Compound	Functional	Remark	Result
ZnS(10-10) [P63mc] [4H polytype]/ZnSb(001) [Pbca] interface	r2SCAN+rVV10	-	work of separation 0.502 J/m2; d_min (film–substrate) 2.40 Å; interface dipole 0.126 eV
P42/mmc PtS(100) on I4/mcm TlInTe2(110)	r2SCAN+rVV10	-	work of separation 0.92 J/m2; d_min (film–substrate) 2.63 Å; interface dipole 1.23 eV
Pm-3m ScAl3(110) on Pm-3m NiAl(110)	r2SCAN+rVV10	-	work of separation 3.14 J/m2; d_min (film–substrate) 2.40 Å; V_CPD -0.775 eV
Pt(111)/tugarinovite-structured MoO2(010) interface	r2SCAN+rVV10	this method failed its lab check	work of separation 0.96 J/m2; min(W_sep, 2γ_metal) 0.96 J/m2; wetting angle 123 °
ZrN(100) [Fm-3m]/La2O3(110) [Ia-3] interface	r2SCAN+rVV10	this method failed a lab check: work of separation	work of separation 1.12 J/m2
Cu(001) on LaScO3(001) (orthorhombic perovskite structure)	r2SCAN+rVV10	this method failed a lab check: a work of adhesion's change between two substrates	work of separation 1.29 J/m2; min(W_sep, 2γ_metal) 1.29 J/m2; wetting angle 111 °
Si3N4(10-10) [P31c]/SrN2O6(110) [Pa-3] interface	r2SCAN+rVV10	-	work of separation 1.40 J/m2; d_min (film–substrate) 1.71 Å; interface dipole -0.126 eV
Pb(001)/molybdenum disilicide-structured MoSi2(110) interface	r2SCAN+rVV10	-	work of separation 1.41 J/m2; min(W_sep, 2γ_metal) 0.93 J/m2; wetting angle 0 °; interface spacing 2.58 Å